Calculated properties

When MnCa2SbO6 [C2/m] is calculated with r2SCAN meta-GGA (remark: not the ground state), the unit cell volume is 236.3 Å³ and the number of atoms in the cell is 20. We ran r2SCAN meta-GGA on SnY3Se2 [P-3m1] and found that its unit cell volume is 157.4 Å³ and its number of formula units Z is 1. When RuLa2C4 [Ibam] is calculated with r2SCAN meta-GGA, the unit-cell volume is 443.2 Å³, the number of atoms in the cell is 28 and the volume per atom is 15.83 Å³. We ran r2SCAN meta-GGA on AlCuNiTi [F-43m] and found that its volume of the conventional unit cell is 206.3 Å³ and its number of formula units Z is 4. We ran MACE-MPA-0 (machine-learned potential) on NbTaSrBa3O9 [P3m1] and found that its unit-cell volume is 243.7 Å³, its number of atoms in the cell is 15 and its volume per atom is 16.25 Å³. When Al2Cu3Co3Ni2 [Pm] is calculated with r2SCAN meta-GGA, the unit cell volume is 117.1 Å³ and the number of atoms in the cell is 10. We ran r2SCAN meta-GGA on RhLa2CaS5O [P1] and found that its volume of the conventional unit cell (10 atoms) is 210.8 Å³ and its volume per atom is 21.07 Å³. We ran r2SCAN meta-GGA on Ca2GaGeN [P21/m] and found that its cell volume (Z = 2) is 201.8 Å³ and its volume per atom is 20.18 Å³. When hexagonal lanthanum oxide [P-3m1] is calculated with DFT (PBEsol), the unit cell volume is 79.82 Å³ and the number of formula units Z is 1. When Ag2SrF4 [I4/mmm] is calculated with r²SCAN+rVV10, the volume of the conventional unit cell (42 atoms) is 602.3 Å³. We ran r²SCAN+rVV10 on CsBSe3 [P21/c] and found that its unit cell volume is 564.4 Å³ and its number of atoms in the cell is 20. When Mg3Ru [P63/mmc] is calculated with HSE06 hybrid DFT, the unit cell volume is 138.5 Å³ and the number of atoms in the cell is 8. When SnZr5Sb3 [P63/mcm] is calculated with r2SCAN meta-GGA, the volume of the conventional unit cell is 398.2 Å³ and the number of atoms in the cell is 18. We ran r²SCAN+rVV10 on SnAs2Te4 [C2/m] and found that its cell volume is 408.4 Å³, its number of atoms in the cell is 14 and its volume per atom is 29.17 Å³. We ran Stillinger-Weber (force field) on Zn5SeTe4 [R3m] and found that its unit cell volume (hexagonal axes) is 815.8 Å³ and its number of formula units Z is 3. We ran r2SCAN meta-GGA on RuFe2Ca2O8 [C2] and found that its cell volume V (26 atoms) is 320.3 Å³ and its volume per atom is 12.32 Å³.